formula; space group; theory; result
Fe5GaAl2; I4/mmm; r²SCAN+DMFT at 600 K with a fixed double counting, paramagnetic, with an assumed rate for phonons; "DMFT-calculated specific electrical resistance at 600 K 121 micro-ohm cm; Seebeck coefficient S of the paramagnetic phase at T = 600 K from DMFT 21 μV K⁻¹"
Mn3Pd5; Cmmm; r²SCAN+DMFT at 600 K with a fixed double counting, paramagnetic, with an assumed rate for phonons; "DMFT-calculated specific electrical resistance at 600 K 91 micro-ohm cm; Seebeck coefficient S at T = 600 K from dynamical mean-field theory 30.2 μV K⁻¹"
Sr3Ni2O6; I4/mmm; r²SCAN+DMFT at 600 K, paramagnetic, with an assumed rate for phonons; DMFT-calculated specific electrical resistance at 600 K 442 micro-ohm cm
CoGa; P-31m; r²SCAN+DMFT at 600 K with a fixed double counting, paramagnetic, with an assumed rate for phonons; DMFT-calculated specific electrical resistance at 600 K 105 micro-ohm cm